DFT results

HSE06 + spin-orbit coupling gives electrons in BaZn2Sb2 in Pnma a thermopower at room temperature for a doping level of 1e+18 cm⁻³ of -70 uV/K, a thermopower at room temperature for a doping level of 1e+19 cm⁻³ of -162 uV/K and a thermopower at room temperature for a doping level of 1e+20 cm⁻³ of -58 uV/K.
HSE06+D3(BJ) gives TiPtSSe3 in Pm a computed band gap of 0.2 eV.
HSE06 predicts that a (0 1 0) slab of Y₆CrGe₂S₁₄ in P1 (S termination above S and Y, from the bulk band edges) has a surface ionisation energy of 5.2 eV.
r2SCAN+U+rVV10 gives Tl₂CrCl₆ in Fm3̄m a Cr-site μ_spin magnitude (incl. SOC) of 2.45 Bohr magnetons and a net μ_spin (SOC) of 2.00 μB per formula unit.
r2SCAN predicts that a dilute Al impurity in TaW₇ in P4/mmm (remark: it replaces Ta) has a ΔH_sol at saturation of 0.57 eV and a misfit volume ΔV of -3.0 Å³ per solute atom.
HSE06 gives Ca₂YSbO₆ in R3 a computed direct band gap of 5.88 eV, a computed band gap in the presence of spin-orbit coupling of 5.63 eV and a computed lowest direct energy gap with spin–orbit effects of 5.87 eV.
r2SCAN gives HfRuGa2 in P21/m an interband ε2 at 3 eV of 16 and an interband ε2 at 5 eV of 11.
r2SCAN with HSE06 band edges predicts that a bismuth antisite on the gallium site in Bi₃Ga₅O₁₂ in Ia3̄d (Wyckoff site 16a, x = 0, y = 0, z = 0) (remark: further charges may be stable) has a (0/2+) defect level above the top of the valence band of 1.45 eV and a (0/2+) defect level below the bottom of the conduction band of 2.96 eV.
r2SCAN+U gives Na4Ni(PO4)2 in P21/c a V/N of 13 Å^3/atom.
r2SCAN predicts that Sr₂PtHfO₆ in Fm3̄m has an energy above hull (E_hull) of 17 meV/atom, a cohesive energy (E_coh) of 5.96 eV atom⁻¹, a crystal density of 8.20 g/cm³ and a formation energy per atom including spin-orbit coupling of -2.698 eV atom⁻¹.
r2SCAN predicts that Sc5Pb3 in P63/mcm has a small-sphere absorption in water over the 400–700 nm range of 16 μm²/μm³ and a small-sphere absorption in water over the 700–1350 nm range of 3.8 μm²/μm³.
r2SCAN+U gives NiZrF₆ in R3̄ (T/K = 300) a phonon frequency below which 50% of the heat is carried for a grain size of 100 nm of 72 1/cm and a phonon frequency below which 90% of the heat is carried for a grain size of 100 nm of 212 1/cm.